Simulation summary

Crystal; Space group; Method; Result
Ca4Au2Bi5; P2/m; r²SCAN+rVV10; "energy above the ground-state hull 100 meV per atom; cohesive energy 3.33 eV per atom; total density of states (TDOS) at EF 0.38 per eV per atom; bare Sommerfeld coefficient 9.8 mJ/(mol K²); theoretical density 8.66 g/cc; formation energy per atom including spin-orbit coupling -0.675 eV per atom"
TaCo4Ga3; I4/mmm; PBEsol+DMFT; Sommerfeld coefficient γ 48.184 mJ/(mol K²)
CaMgTi2O6; R3; DFT-PBEsol; "mean linear thermal expansivity at 300 K 7.962 ppm/K; Grüneisen parameter at 300 K 1.268; isobaric heat capacity at 300 K 190.1 J/(mol K); entropy at 298.15 K 165.8 J/(mol K); mean clamped-ion dielectric constant 4.801; orientationally averaged refractive index in the long-wavelength limit 2.191"
Sc6FeSb2; P-62m; DFT-r2SCAN; "energy above the ground-state hull 19 meV per atom; cohesive energy 4.38 eV per atom; total density of states (TDOS) at EF 0.65 per eV per atom; bare Sommerfeld coefficient 13.77 mJ/(mol K²); theoretical density 4.73 g/cc; formation energy per atom including spin-orbit coupling -0.607 eV per atom"